When MgTeF6 (R-3, No. 148) is calculated with DFT-r2SCAN, the unit cell volume (hexagonal axes, 24 atoms) is 343.7 Å³.
When Na3Mn2AuO6 (P-1) is calculated with r2SCAN+U+rVV10, the unit cell volume is 137.2 Å³ and the number of atoms in the cell is 12.
We ran r2SCAN+SOC on MgGa2 (P-62m) and found that its unit cell volume (6 atoms) is 111.3 Å³ and its volume per atom is 18.55 Å³.
When Ti2PSe2 (R-3m, No. 166) is calculated with rVV10, the unit cell volume (hexagonal axes, Z = 3) is 294.5 Å³ and the volume per atom is 19.63 Å³.
We ran r2SCAN+rVV10 on Rb2CuMnS4 (rubidium copper manganese sulfide) (Fddd, No. 70) and found that its unit cell volume is 1628 Å³, its number of atoms in the cell is 64 and its volume per atom is 25.43 Å³.
We ran PET-OMat-S (machine-learned potential) on ZrCoNiSi2 (zirconium cobalt nickel silicide) (I-4m2, No. 119) and found that its unit cell volume (10 atoms) is 136.5 Å³ and its volume per atom is 13.65 Å³.
We ran DFT-r2SCAN on Ba2WRe2O12 (barium tungsten rhenium oxide) (C2/c, No. 15) and found that its unit cell volume (Z = 4) is 1226 Å³.
We ran DFT-PBEsol on HgCdS2 (R3m) and found that its unit cell volume (hexagonal axes) is 301.9 Å³, its number of formula units Z is 3 and its volume per atom is 25.16 Å³.
We ran DFT-r2SCAN on Ta8AlGaGe2 (P422) and found that its unit cell volume is 201.4 Å³, its number of formula units Z is 1 and its volume per atom is 16.78 Å³.
We ran DFT-PBEsol on Fe6Sn3SiGe2 (P3m1, No. 156) and found that its unit cell volume (Z = 1) is 182.6 Å³.
When BaO4 (C2/c) is calculated with r2SCAN+D3(BJ)-ATM, the unit cell volume is 277.8 Å³, the number of atoms in the cell is 20 and the volume per atom is 13.89 Å³.
We ran MACE-MPA-0 (machine-learned potential) on Lu2Sc3Ga2N7 (lutetium scandium gallium nitride) (I4mm, No. 107) and found that its unit cell volume (Z = 2) is 327.9 Å³.
We ran PET-OMat-S (machine-learned potential) on the Fe-Co-Pt-Ni compound Fe2CoPt3Ni2 (R3m, No. 160) and found that its unit cell volume (hexagonal axes) is 317.1 Å³, its number of atoms in the cell is 24 and its volume per atom is 13.21 Å³.
When NbMoSi2C4 (P3m1) is calculated with MACE-MPA-0 (machine-learned potential), the unit cell volume (Z = 1) is 97.37 Å³.
When SbAlPAs (Pmm2, No. 25) is calculated with PW91, the unit cell volume is 90.94 Å³ and the number of formula units Z is 1.
When RaGd2PtO5 (radium gadolinium platinum oxide) (P4/mbm, No. 127) is calculated with DFT-r2SCAN, the unit cell volume (18 atoms) is 264.4 Å³ and the volume per atom is 14.69 Å³.
When the Ir-Cu-Al compound Ir4CuAl5 (P4/mmm, No. 123) is calculated with DFT-PBEsol, the unit cell volume is 132.6 Å³ and the number of formula units Z is 1.
We ran r2SCAN+U on Rb2NaCu2F7 (rubidium sodium copper fluoride) (I4/mmm, No. 139) and found that its unit cell volume (24 atoms) is 355.0 Å³.
When BaMgGaSn2 (I-4m2) is calculated with SevenNet-0 (machine-learned potential), the unit cell volume is 292.7 Å³ and the number of atoms in the cell is 10.
When Ra2ZrSnO6 (radium zirconium tin oxide) (Fm-3m, No. 225) is calculated with DFT-r2SCAN, the unit cell volume (Z = 4) is 596.8 Å³.
We ran DFT-PBEsol on In6Ga2N (Fm-3m) and found that its unit cell volume (36 atoms) is 797.0 Å³.
When Ni9Al2O12 (nickel aluminum oxide) (C2/m, No. 12) is calculated with r2SCAN+U, the unit cell volume (46 atoms) is 422.7 Å³.
We ran BEEF-vdW on LiMnBiO (lithium manganese bismuth oxide) (Pmma, No. 51) and found that its unit cell volume is 144.3 Å³ and its number of atoms in the cell is 8.
When PdCrO4 (palladium chromium oxide) (Cmmm, No. 65) is calculated with PET-OMat-S (machine-learned potential), the unit cell volume is 125.0 Å³ and the number of atoms in the cell is 12.
When HfZrN (hafnium zirconium nitride) (Cmmm, No. 65) is calculated with MACE-MPA-0 (machine-learned potential), the unit cell volume (Z = 4) is 190.7 Å³.
When Ba2BiTaO6 (R-3) is calculated with PET-OMat-S (machine-learned potential), the unit cell volume (hexagonal axes) is 487.0 Å³, the number of formula units Z is 3 and the volume per atom is 16.23 Å³.
We ran DFT-HSE06 on Ga3Al2Bi3Sb2 (gallium aluminum bismuth antimonide) (C2, No. 5) and found that its unit cell volume (20 atoms) is 616.0 Å³ and its volume per atom is 30.80 Å³.
We ran PET-MAD-S 1.6 (machine-learned potential) on GaInAsN (R3m) and found that its unit cell volume (hexagonal axes) is 228.3 Å³ and its number of formula units Z is 3.
When layered perovskite LiLaNb2O7 (I-4m2, No. 119) is calculated with DFT-r2SCAN, the unit cell volume (Z = 2) is 296.6 Å³.
When Pb2GeSn (P3m1) is calculated with DFT-r2SCAN, the unit cell volume is 140.6 Å³, the number of formula units Z is 1 and the volume per atom is 35.14 Å³.
We ran DFT-r2SCAN on the Mg-Ni compound MgNi5 (Cmmm, No. 65) (remark: doubtful) and found that its unit cell volume (Z = 2) is 135.9 Å³ and its volume per atom is 11.33 Å³.
We ran PET-MAD-S 1.6 (machine-learned potential) on B4PAs2Sb (R3m, No. 160) and found that its unit cell volume (hexagonal axes) is 342.2 Å³, its number of atoms in the cell is 24 and its volume per atom is 14.26 Å³.